DFT results

Crystal & Symmetry & Functional & Remark & Result \\
\hline
AuFePd$_{2}$ & P4/mmm & r²SCAN & - & volume of the unit cell (4 atoms) 60.44 Å³; volume per atom 15.11 Å³ \\
AcH$_{2}$ (actinium dihydride) & Fm$\bar{3}$m & r²SCAN & - & volume of the unit cell 207.4 Å³; number of atoms in the cell 12; volume per atom 17.28 Å³ \\
AlTcTi$_{2}$ & Fm$\bar{3}$m & r²SCAN & - & volume of the unit cell (16 atoms) 245.3 Å³; volume per atom 15.33 Å³ \\
BaCuGe$_{2}$O$_{6}$ & P$\bar{4}$ & r²SCAN & - & volume of the unit cell (Z = 2) 314.4 Å³ \\
GeO$_{8}$Si$_{3}$ & P$\bar{4}$ & rigid-ion Morse (force field) & doubtful & volume of the unit cell 215.1 Å³; number of formula units Z 1 \\
AgCuLi$_{2}$O$_{2}$ & Fmmm & r²SCAN & - & volume of the unit cell (48 atoms) 584.2 Å³ \\
MgMnSe$_{2}$ & P$\bar{4}$m2 & LDA & - & volume of the unit cell (Z = 1) 99.35 Å³ \\
Au$_{5}$Cu$_{8}$Pd & Cmmm & SevenNet-0 (machine-learned potential) & - & volume of the unit cell 404.4 Å³; number of atoms in the cell 28 \\